Computed values

compound  space group  case  theory  remark  result
C$_{11}$H$_{10}$N$_2$O$_5$S  P-1  -  HSE06 hybrid DFT  -  computed energy gap 5.3 eV
Bi$_3$Mg$_3$La  R-3  cerium at the lanthanum position, in the growth that favours it most  r2SCAN+rVV10 with HSE06 band edges  further charges may be stable  energy of formation for net charge 0 with the electron chemical potential at the VBM -0.01 eV; energy of formation for net charge -1 with the electron chemical potential at the VBM 1.38 eV
orthorhombic perovskite RhNdO$_3$  -  -  r2SCAN meta-GGA  -  B$_0$ 201 GPa
Ni$_3$TlO$_6$  C2/m  (010) facet, 16.9 Å film  r2SCAN meta-GGA  -  γ$_{surf}$ 0.9 J/m2
La$_4$Sb$_2$AsTe  P2/m  -  r2SCAN+rVV10  -  N_5s(E$_F$) of Te in states/(eV·Te atom) 0.002; N_5p(E$_F$) of Te in states/(eV·Te atom) 0.046
Pd3Ga7  Im-3m  -  r2SCAN meta-GGA  -  elastic stiffness constant C$_{11}$ 187 GPa; elastic stiffness constant C$_{12}$ 68.8 GPa; elastic stiffness constant C$_{44}$ 40.3 GPa
C$_{21}$H$_{14}$FIO$_2$S  P-1  -  r2SCAN+rVV10  -  enthalpy of formation -0.1 eV/atom
AgRbI$_2$  I-4m2  -  DFT-LDA  -  computed E$_g$ (direct) 1.883 eV
KGaS$_2$ (potassium thiogallate)  C2  -  HSE06 hybrid DFT  -  average electron effective mass 0.36 m_e
Mn$_2$Sc  Cmcm  (001) facet, outermost layer a half layer of Mn, subsurface Sc  r2SCAN meta-GGA  -  γ$_{surf}$ 1.9 J/m2
ZnRhNi$_6$  Fmmm  -  r2SCAN meta-GGA  -  ρλ along the worst axis 11.3 ×10⁻¹⁶ Ω m²; spin polarisation of the current 53 %
Rh8SnSb2  Immm  -  r2SCAN meta-GGA  -  CIELAB lightness L* 85; a* (CIELAB colour) 2; CIELAB yellow-blue coordinate b* 3; C*$_{ab}$ 3